{"compound": "Na3Sr", "space_group": "Immm", "method": "r²SCAN", "formation energy per atom [eV atom⁻¹]": 0.04}
{"compound": "V6MnGe", "space_group": "Pm-3", "method": "r²SCAN", "interband ε2 at 0.5 eV": 95, "interband ε2 at 0.75 eV": 84, "interband ε2 at 1 eV": 66, "interband ε2 at 1.25 eV": 57, "interband ε2 at 1.5 eV": 50, "interband ε2 at 2 eV": 29}